crystal & space group & theory & remark & result \\
\hline
Zr$_{4}$Co$_{2}$In$_{5}$ & P2/m & PET-OMAD-S (machine-learned potential) & - & unit cell volume 217.0 Å³; number of atoms in the cell 11; volume per atom 19.73 Å³ \\
Cd$_{2}$HgZnS$_{4}$ & P3m1 & SevenNet-0 (machine-learned potential) & - & unit cell volume 199.3 Å³; number of formula units Z 1; volume per atom 24.92 Å³ \\
MnRhP & Pnma & r²SCAN & - & unit cell volume (12 atoms) 160.4 Å³ \\
CeCu2Ge2 & I4/mmm, tetragonal & LDA & - & unit cell volume (10 atoms) 164.7 Å³ \\
rock-salt YAs & Fm-3m & GGA-PBE & - & unit cell volume 197.8 Å³; number of formula units Z 4 \\
BiSc$_{5}$Se$_{6}$Te$_{3}$ & P3m1 & r2SCAN+D3(BJ) & - & unit cell volume 405.6 Å³; number of atoms in the cell 15 \\
CePt$_{4}$ & I4/mmm & optPBE-vdW & - & unit cell volume 190.7 Å³; number of atoms in the cell 10; volume per atom 19.07 Å³ \\
Sn$_{2}$Bi$_{2}$Te$_{5}$ & Cm & r²SCAN & - & unit cell volume 638.8 Å³; number of formula units Z 2; volume per atom 35.49 Å³ \\
Ta$_{5}$Se$_{2}$ & I4/mmm & vdW-DF3-opt2 & - & unit cell volume (14 atoms) 261.7 Å³; volume per atom 18.69 Å³ \\
FeCo$_{4}$Al & P3m1 & r2SCAN+rVV10 & - & unit cell volume 67.38 Å³; number of formula units Z 1 \\
Cu2ClI & R-3m & RPBE & - & unit cell volume (hexagonal axes, 12 atoms) 262.2 Å³ \\
HfTiN2 & Pmmn & r²SCAN & - & unit cell volume 84.70 Å³; number of formula units Z 2 \\
Sr$_{2}$CaMgCl$_{8}$ & Immm & SCAN+rVV10 & - & unit cell volume (24 atoms) 685.6 Å³ \\
cubic ZnS & - & GGA-PBE & - & unit cell volume 161.4 Å³; number of formula units Z 4 \\
Mg$_{3}$Sr$_{3}$As$_{4}$P$_{2}$ & P$\bar{6}$2m & LDA & doubtful: the cells may differ in a second way, such as a distortion that only some of them made, so their differences needn't come from the stated change & unit cell volume 284.2 Å³; number of formula units Z 1; volume per atom 23.69 Å³ \\
antifluorite Li2S & Fm-3m & GGA-PBE & - & unit cell volume 185.3 Å³; number of atoms in the cell 12 \\
tetragonal KN3 & I4/mcm & HSE06 & - & unit cell volume 272.3 Å³; number of atoms in the cell 16 \\
GaAl$_{3}$PAs$_{3}$ & Cm & PET-MAD-S 1.6 (machine-learned potential) & - & unit cell volume 356.4 Å³; number of formula units Z 2; volume per atom 22.28 Å³ \\
ZrTiS$_{4}$ & C2/m & r2SCAN+rVV10 & - & unit cell volume 253.2 Å³; number of formula units Z 2 \\
Ag16Cd7Ge8NbTe8Se24 & Cm & r2SCAN+rVV10 & - & unit cell volume 3491 Å³; number of formula units Z 2 \\
In4N3As & Pm & GGA-PBEsol & - & unit cell volume 144.7 Å³; number of formula units Z 1 \\
Tl$_{2}$Ba$_{3}$N$_{4}$ & Pnna & r²SCAN & - & unit cell volume (Z = 4) 768.6 Å³ \\
K$_{2}$Ag$_{2}$ThS$_{4}$ & C2/m & r2SCAN+rVV10 & - & unit cell volume (Z = 2) 443.9 Å³ \\
CaIrNiP$_{2}$ & I$\bar{4}$m2 & GGA-PBEsol & - & unit cell volume 148.0 Å³; number of atoms in the cell 10 \\